With PBEsol, we obtain for Fe3 Mo3 Pt2 (R32) (remark: another spin order may be lower) a total spin moment of 3.24 μB per formula unit.

Calculations on LaNb2Os2 (I4/mmm) with PBEsol yield a total spin moment of 0.00 μB per formula unit.

Calculations on Mn1 O6 Sr4 (I4/mmm) with r2SCAN yield a total spin moment of 0.00 μB per formula unit.

Calculations on ScNb2Ni2O9 (Cmc21) with r2SCAN (remark: another spin order may be lower) yield a total spin moment of 3.01 μB per formula unit.

With r2SCAN, we obtain for Y4Cu3Al5 (C2/m) a total spin moment of 0.00 μB per formula unit.

Calculations on Ba1 S1 Se1 (Cc) with r2SCAN yield a total spin moment of 0.00 μB per formula unit.

Calculations on Ca1 Ni1 Si1 (Pnma) with r2SCAN yield a total spin moment of 0.00 μB per formula unit.

Calculations on β-CdUO4 with r²SCAN+rVV10 yield a total spin moment of 0.00 μB per formula unit.

Calculations on In3 S1 Se4 (R-3m) with r²SCAN+rVV10 (remark: the magnetic order is undecided) yield a total spin moment of 0.00 μB per formula unit.

Calculations on Ca1 Pb2 Pt1 Sr4 (Fmmm) with r2SCAN yield a total spin moment of 0.50 μB per formula unit.

Calculations on Cd1 Po1 (F-43m) with r²SCAN+rVV10 yield a total spin moment of 0.00 μB per formula unit.

Calculations on Ag4Co3IrO8 (R-3m) with r²SCAN+U yield a total spin moment of 0.00 μB per formula unit.

With r2SCAN, we obtain for Cd2 Gd1 Sn1 (P4/mmm) a total spin moment of 0.00 μB per formula unit.

Calculations on Co2 La1 Ru1 (C2/m) with HSE06 (remark: another spin order may be lower) yield a total spin moment of 4.18 μB per formula unit.

With r²SCAN+rVV10, we obtain for Pb5 Po2 Te2 (P4/nmm) a total spin moment of 0.00 μB per formula unit.

With r2SCAN, we obtain for LaNi2As2 (I4/mmm) a total spin moment of 0.00 μB per formula unit.

With r2SCAN, we obtain for Sc2CoIr (Fm-3m) a total spin moment of 0.00 μB per formula unit.

With RPBE, we obtain for Fe3Co2Cu7 (P-4m2) (remark: another spin order may be lower) a total spin moment of 11.69 μB per formula unit.

With r2SCAN, we obtain for Al1 Be1 Ga1 O4 (Pnma) a total spin moment of 0.00 μB per formula unit.

Calculations on Cl4 Mn1 Sr1 (P2/m) with M11 (remark: another spin order may be lower) yield a total spin moment of 5.00 μB per formula unit.

With LDA, we obtain for Mo3 Re1 S8 (P-6m2) a total spin moment of 0.00 μB per formula unit.

Calculations on Fe1 In1 Pt2 (P4/mmm) with optB88-vdW (remark: not the ground state) yield a total spin moment of 3.28 μB per formula unit.

Calculations on Hg6 Si3 Te11 (P1) with r2SCAN yield a total spin moment of 0.00 μB per formula unit.

Calculations on KTaOCl4 (C2/m) with r2SCAN yield a total spin moment of 0.00 μB per formula unit.